First-principles data

cubic BaTiO3 (Pm-3m), (100) surface by r2SCAN+rVV10 (remark: from the mean of two faces 4.0 eV apart; the crystal distorts in a learned potential) => surface ionisation energy I at the semilocal level 5.04 eV, semilocal electron affinity χ = E_vac − EC 2.85 eV; vs expt.: BaTiO3 (P4mm): surface electron affinity = 3.82 eV
Ga11N11HF(010) surface (Pmn2_1) by r2SCAN+rVV10 => surface ionisation energy I at the semilocal level 7.99 eV, semilocal electron affinity χ = E_vac − EC 5.42 eV